Computed values

crystal; symmetry; case; method; Seebeck coefficient with 10¹⁹ holes per cm³ at 600 K by AMSET [μV/K]; peak power factor with holes at 600 K by AMSET [μW/(cm K²)]; peak power factor with holes at 600 K by AMSET along the best axis [μW/(cm K²)]; ratio of the best axis's peak power factor with holes at 600 K by AMSET to the worst axis's at that doping; peak figure of merit with holes at 600 K for an assumed lattice
CdSeS; P213; temperature: 600, bands: hse06, carriers: holes, doping: 19; AMSET without the carriers' screening of phonons (r2SCAN's bands fitted to HSE06's, with spin-orbit coupling); 438; 18.8; 18.8; 1.0; 0.70